DFT results

r2SCAN gives orthorhombic Bi2CaO5 in #61 a volume per atom of 15.4 Å3/atom. HSE06 + spin-orbit coupling predicts that Cs2P3 in Fmmm has an intrinsic a-axis conductivity normalised by the relaxation time τ at 900 K of 0.00081 ×10¹⁸ per Ω m s, a σbb/τ at zero doping and T = 900 K of 0.0016 ×10¹⁸ per Ω m s and a ratio of c-axis electrical conductivity to relaxation time at 900 K without doping of 0.0016 ×10¹⁸ per Ω m s. r2SCAN predicts that the tetragonal Ni2CaP2(101) surface in #139 (P termination above Ni) has a WF of 4.77 eV. r2SCAN predicts that the SiGe(110)/ErSb interface has an interfacial energy per unit area (γ_int) of 0.96 J/m². HSE06 gives cubic EuLiFr2Br6 in #225 a calculated smallest valence-to-conduction band separation at the same k-point of 1.43 eV. r2SCAN gives orthorhombic diyttrium carbide (Y2C) in #63 a (ρλ)_max (worst transport axis) of 72.8 ×10⁻¹⁶ Ω m² and a spin polarization of the current of -22 %. r2SCAN gives cubic Sn4Co4Sr3 in #217 an unscreened free-carrier plasma energy ħω_p of 1.77 eV, a lowest plasmon frequency of 12.69 eV, a Q_LSP (−ε′/ε″) at 633 nm of 0.13, a fraction of incident sunlight absorbed by an opaque specimen of 47 %, a luminous transmittance of a 10 nm thick film of 30 % and an average interband contribution to Im(ε) in the 800–2500 nm range of 33. r2SCAN gives orthorhombic ScErS3 in #62 a static dielectric constant ε0 of 20.1. r2SCAN predicts that the hexagonal Al3Zr5N(10-11) surface in #193 has an E_surf of 1.90 J/m². r2SCAN gives Li3LaU2Se6 in C2/m a saturation magnetization of 0.23 T. r2SCAN predicts that a chemically disordered alloy of Rh0.25Hf0.75Sn in #198 has an average first-neighbour Rh–Rh interatomic distance of 3.52 Å, an average rhodium–hafnium nearest-neighbour (NN) separation of 3.40 Å, an average rhodium–tin nearest-neighbour (NN) separation of 2.90 Å, an average first-neighbour Hf–Hf interatomic distance of 3.40 Å and an average hafnium–tin nearest-neighbour (NN) separation of 3.01 Å. HSE06 predicts that monoclinic Bi3O4F in #15 has a calculated energy gap of 3.57 eV. r2SCAN+rVV10 gives P4/nmm WO3(001) on C2/c Y2MoO6(100) a separation work of 1.27 J/m² and a shortest nearest-neighbor distance across the interface of 1.87 Å. PBEsol gives triclinic Ti3GeN4O2 in #1 a G_VRH of 30.65 GPa, an E_VRH of 82.65 GPa, a maximum zone-centre vibrational frequency of the computational cell of 878.7 cm-1, an alloy formation enthalpy from the Cmc21 parent compounds Ge2N2O and Ti2N2O of 30.50 meV/atom, a Voigt-Reuss-Hill Poisson ratio ν_VRH of 0.348 and a longitudinal wave velocity of the polycrystalline aggregate of 6.420 km/s. r2SCAN gives orthorhombic Al2Ga3Ca3 in #63 an ε2 at 3 eV excluding the intraband (Drude) term of 15 and an ε2 at 5 eV excluding the intraband (Drude) term of 4.9. r2SCAN gives monoclinic AuPtY2 in #11 an elastic constant C44 of 43.3 GPa, an elastic constant C55 of 24.8 GPa, an elastic constant C66 of 41.1 GPa, an elastic constant C15 of 7.0 GPa, an elastic constant C25 of 5.8 GPa and an elastic constant C35 of -0.2 GPa.